First-principles data

Task: estimate the r²SCAN result for ZrSi2-type hafnium digermanide.
Answer: volume of the unit cell (Z = 4) 213.2 Å³ and volume per atom 17.77 Å³

Task: estimate the r²SCAN result for TiNb₃Ga₄ [Pmm2].
Answer: volume of the unit cell (8 atoms) 131.1 Å³

Task: estimate the r²SCAN result for ScTiN₂ [P4/nmm].
Answer: volume of the unit cell (8 atoms) 82.96 Å³

Task: estimate the EAM (force field) result for PtNi₂ [I4/mmm].
Answer: volume of the unit cell (Z = 2) 71.00 Å³ and volume per atom 11.83 Å³

Q: What does optB88-vdW give for Au₂InGaS₄ [I-4]?
A: The volume of the unit cell is 375.2 Å³, the number of atoms in the cell is 16 and the volume per atom is 23.45 Å³.

Q: What does HSE give for TiNi₇ [P-6m2] (remark: doubtful)?
A: The volume of the unit cell (Z = 1) is 91.02 Å³ and the volume per atom is 11.38 Å³.

Task: estimate the GGA-PBEsol result for cuprite (dicopper oxide).
Answer: volume of the unit cell (Z = 2) 75.40 Å³

Task: estimate the GGA-PBE result for Co₂Th₃Te₄ [I-42d].
Answer: volume of the unit cell (36 atoms) 874.8 Å³ and volume per atom 24.30 Å³